Calculated properties

compound & space group & method & result \\
\hline
rhombohedral CaRh3Ge7 & #167 & r2SCAN & energy above the convex hull 33 meV/atom; cohesive energy 4.60 eV atom⁻¹; D(E_F) 0.25 per eV per atom; bare linear specific-heat coefficient γ_b 6.5 mJ/(mol K²); theoretical density 7.69 g/cm³ \\
Mg14CrBi & Amm2 & r2SCAN & energy above the convex hull 70 meV/atom; cohesive energy 1.84 eV atom⁻¹; D(E_F) 0.36 per eV per atom; bare linear specific-heat coefficient γ_b 13.6 mJ/(mol K²); theoretical density 2.78 g/cm³; spin-orbit-corrected formation energy per atom 0.026 eV atom⁻¹ \\
Sr3Th2UN6 & C2/m & r2SCAN & energy above the convex hull 0.0 meV/atom; cohesive energy 5.79 eV atom⁻¹; D(E_F) 0.28 per eV per atom; bare linear specific-heat coefficient γ_b 7.9 mJ/(mol K²); theoretical density 8.30 g/cm³; spin-orbit-corrected formation energy per atom -1.512 eV atom⁻¹ \\
cubic LaYAgZn & #216 & r2SCAN & energy above the convex hull 35 meV/atom; cohesive energy 3.39 eV atom⁻¹; D(E_F) 0.67 per eV per atom; bare linear specific-heat coefficient γ_b 6.36 mJ/(mol K²); theoretical density 6.56 g/cm³ \\